DFT results

At the r²SCAN level, Mg2ZnGa (space group P4/mmm) shows a formation energy relative to the convex hull of 73 meV per atom, a crystal binding energy relative to isolated atoms of 2.02 eV atom⁻¹, an electronic density of states at the Fermi level N(E_F) of 0.33 per eV per atom, an unrenormalized Sommerfeld coefficient γ_0 of 3.12 mJ/(mol K²) and a calculated density of 4.24 g cm⁻³.

At the r2SCAN+rVV10 level, AgNaSe4Te2 (space group I-42m, no. 121) shows a formation energy relative to the convex hull of 88 meV per atom, a crystal binding energy relative to isolated atoms of 2.75 eV atom⁻¹, an electronic density of states at the Fermi level N(E_F) of 0.25 per eV per atom, an unrenormalized Sommerfeld coefficient γ_0 of 4.64 mJ/(mol K²), a calculated density of 5.28 g cm⁻³ and an E_form (SOC) of -0.230 eV atom⁻¹.

At the r2SCAN+rVV10 level, Ba2MnSnSe5 (space group Cmc21) shows a formation energy relative to the convex hull of 67 meV per atom, a crystal binding energy relative to isolated atoms of 4.16 eV atom⁻¹, an electronic density of states at the Fermi level N(E_F) of 0.14 per eV per atom, an unrenormalized Sommerfeld coefficient γ_0 of 2.97 mJ/(mol K²), a calculated density of 5.43 g cm⁻³ and an E_form (SOC) of -1.396 eV atom⁻¹.

At the r2SCAN+rVV10 level, La4PCl5 (space group C2/m) shows a formation energy relative to the convex hull of 27 meV per atom, a crystal binding energy relative to isolated atoms of 5.03 eV atom⁻¹, an electronic density of states at the Fermi level N(E_F) of 0.37 per eV per atom, an unrenormalized Sommerfeld coefficient γ_0 of 8.7 mJ/(mol K²) and a calculated density of 4.28 g cm⁻³.

At the r²SCAN level, La6RhIn2 (space group P-62m) shows a formation energy relative to the convex hull of 40 meV per atom, a crystal binding energy relative to isolated atoms of 4.27 eV atom⁻¹, an electronic density of states at the Fermi level N(E_F) of 1.09 per eV per atom, an unrenormalized Sommerfeld coefficient γ_0 of 23.13 mJ/(mol K²) and a calculated density of 6.73 g cm⁻³.

According to r²SCAN, Ca2Pd (space group Pnma, no. 62) has a formation energy relative to the convex hull of 28 meV per atom, a crystal binding energy relative to isolated atoms of 3.27 eV atom⁻¹, an electronic density of states at the Fermi level N(E_F) of 0.47 per eV per atom, an unrenormalized Sommerfeld coefficient γ_0 of 3.30 mJ/(mol K²) and a calculated density of 3.81 g cm⁻³.

According to r²SCAN, Ag2Ga5Mg (space group Pbam, no. 55) has a formation energy relative to the convex hull of 108 meV per atom, a crystal binding energy relative to isolated atoms of 2.66 eV atom⁻¹, an electronic density of states at the Fermi level N(E_F) of 0.31 per eV per atom, an unrenormalized Sommerfeld coefficient γ_0 of 5.92 mJ/(mol K²) and a calculated density of 6.87 g cm⁻³.

At the r²SCAN level, Sc2Ni4GaGe3 (space group P-4m2) shows a formation energy relative to the convex hull of 51 meV per atom, a crystal binding energy relative to isolated atoms of 4.72 eV atom⁻¹, an electronic density of states at the Fermi level N(E_F) of 0.55 per eV per atom, an unrenormalized Sommerfeld coefficient γ_0 of 13.0 mJ/(mol K²) and a calculated density of 6.91 g cm⁻³.

At the r²SCAN level, CuGaLa (space group C2/m, no. 12) shows a formation energy relative to the convex hull of 29 meV per atom, a crystal binding energy relative to isolated atoms of 4.03 eV atom⁻¹, an electronic density of states at the Fermi level N(E_F) of 0.63 per eV per atom, an unrenormalized Sommerfeld coefficient γ_0 of 4.47 mJ/(mol K²) and a calculated density of 6.99 g cm⁻³.

According to r²SCAN, AgBa3O9Ru2 (space group P-3m1, no. 164) has a formation energy relative to the convex hull of 6 meV per atom, a crystal binding energy relative to isolated atoms of 5.04 eV atom⁻¹, an electronic density of states at the Fermi level N(E_F) of 0.50 per eV per atom, an unrenormalized Sommerfeld coefficient γ_0 of 17.5 mJ/(mol K²) and a calculated density of 6.84 g cm⁻³.

According to r²SCAN, AlCaMg2 (space group Cmcm, no. 63) has a formation energy relative to the convex hull of 41 meV per atom, a crystal binding energy relative to isolated atoms of 2.42 eV atom⁻¹, an electronic density of states at the Fermi level N(E_F) of 0.45 per eV per atom, an unrenormalized Sommerfeld coefficient γ_0 of 4.24 mJ/(mol K²) and a calculated density of 1.90 g cm⁻³.

According to r²SCAN, Y8P4Se3S (space group R-3m) has a formation energy relative to the convex hull of 4 meV per atom, a crystal binding energy relative to isolated atoms of 5.63 eV atom⁻¹, an electronic density of states at the Fermi level N(E_F) of 0.35 per eV per atom, an unrenormalized Sommerfeld coefficient γ_0 of 13.3 mJ/(mol K²) and a calculated density of 4.95 g cm⁻³.

At the r²SCAN level, LaRhPdIn (space group P-6m2) shows a formation energy relative to the convex hull of 34 meV per atom, a crystal binding energy relative to isolated atoms of 4.73 eV atom⁻¹, an electronic density of states at the Fermi level N(E_F) of 0.54 per eV per atom, an unrenormalized Sommerfeld coefficient γ_0 of 5.08 mJ/(mol K²) and a calculated density of 8.91 g cm⁻³.

At the r²SCAN level, AsCuSe (space group P-3m1, no. 164) shows a formation energy relative to the convex hull of 65 meV per atom, a crystal binding energy relative to isolated atoms of 3.21 eV atom⁻¹, an electronic density of states at the Fermi level N(E_F) of 0.28 per eV per atom, an unrenormalized Sommerfeld coefficient γ_0 of 1.95 mJ/(mol K²) and a calculated density of 5.61 g cm⁻³. Measurements on AsCuSe (Pbcn) find a density of 5.5 g/cm³ (single crystal, measured density).

At the r²SCAN level, Ni7PtSi8 (space group P-1, no. 2) shows a formation energy relative to the convex hull of 6 meV per atom, a crystal binding energy relative to isolated atoms of 5.22 eV atom⁻¹, an electronic density of states at the Fermi level N(E_F) of 0.27 per eV per atom, an unrenormalized Sommerfeld coefficient γ_0 of 10.1 mJ/(mol K²), a calculated density of 6.99 g cm⁻³ and an E_form (SOC) of -0.496 eV atom⁻¹.

According to r²SCAN, Cu4Sc3 (space group I4/mmm, no. 139) has a formation energy relative to the convex hull of 73 meV per atom, a crystal binding energy relative to isolated atoms of 4.14 eV atom⁻¹, an electronic density of states at the Fermi level N(E_F) of 0.50 per eV per atom, an unrenormalized Sommerfeld coefficient γ_0 of 8.26 mJ/(mol K²) and a calculated density of 5.68 g cm⁻³.

At the r²SCAN level, CrFeGeRu (space group F-43m, no. 216) shows a formation energy relative to the convex hull of 153 meV per atom, a crystal binding energy relative to isolated atoms of 4.61 eV atom⁻¹, an electronic density of states at the Fermi level N(E_F) of 0.08 per eV per atom, an unrenormalized Sommerfeld coefficient γ_0 of 0.80 mJ/(mol K²) and a calculated density of 9.38 g cm⁻³.

At the r²SCAN level, B3MoTa (space group Cmcm, no. 63) shows a formation energy relative to the convex hull of 16 meV per atom, a crystal binding energy relative to isolated atoms of 7.07 eV atom⁻¹, an electronic density of states at the Fermi level N(E_F) of 0.28 per eV per atom, an unrenormalized Sommerfeld coefficient γ_0 of 3.30 mJ/(mol K²), a calculated density of 10.69 g cm⁻³ and an E_form (SOC) of -0.638 eV atom⁻¹.

At the r²SCAN level, Co6Ge2Si (space group Amm2, no. 38) shows a formation energy relative to the convex hull of 99 meV per atom, a crystal binding energy relative to isolated atoms of 4.59 eV atom⁻¹, an electronic density of states at the Fermi level N(E_F) of 0.44 per eV per atom, an unrenormalized Sommerfeld coefficient γ_0 of 9.36 mJ/(mol K²) and a calculated density of 8.55 g cm⁻³.

According to r²SCAN, Ca4H12Rh3 (space group Im-3m, no. 229) has a formation energy relative to the convex hull of 0.0 meV per atom, a crystal binding energy relative to isolated atoms of 3.45 eV atom⁻¹, an electronic density of states at the Fermi level N(E_F) of 0.13 per eV per atom, an unrenormalized Sommerfeld coefficient γ_0 of 5.7 mJ/(mol K²) and a calculated density of 4.18 g cm⁻³.

At the r²SCAN level, Ge2IrMg4Pd (space group P-6m2, no. 187) shows a formation energy relative to the convex hull of 22 meV per atom, a crystal binding energy relative to isolated atoms of 3.73 eV atom⁻¹, an electronic density of states at the Fermi level N(E_F) of 0.17 per eV per atom, an unrenormalized Sommerfeld coefficient γ_0 of 3.12 mJ/(mol K²), a calculated density of 6.42 g cm⁻³ and an E_form (SOC) of -0.493 eV atom⁻¹.

At the r²SCAN level, MoRh2Zn2 (space group Cmmm) shows a formation energy relative to the convex hull of 113 meV per atom, a crystal binding energy relative to isolated atoms of 4.15 eV atom⁻¹, an electronic density of states at the Fermi level N(E_F) of 0.46 per eV per atom, an unrenormalized Sommerfeld coefficient γ_0 of 5.45 mJ/(mol K²) and a calculated density of 9.86 g cm⁻³.

According to r²SCAN, Y2Zn6Al (space group C2/m) has a formation energy relative to the convex hull of 46 meV per atom, a crystal binding energy relative to isolated atoms of 2.66 eV atom⁻¹, an electronic density of states at the Fermi level N(E_F) of 0.43 per eV per atom, an unrenormalized Sommerfeld coefficient γ_0 of 9.09 mJ/(mol K²) and a calculated density of 6.19 g cm⁻³.

According to r²SCAN, Al2CuGd (space group Cmmm, no. 65) has a formation energy relative to the convex hull of 44 meV per atom, a crystal binding energy relative to isolated atoms of 4.23 eV atom⁻¹, an electronic density of states at the Fermi level N(E_F) of 0.44 per eV per atom, an unrenormalized Sommerfeld coefficient γ_0 of 4.16 mJ/(mol K²) and a calculated density of 5.94 g cm⁻³.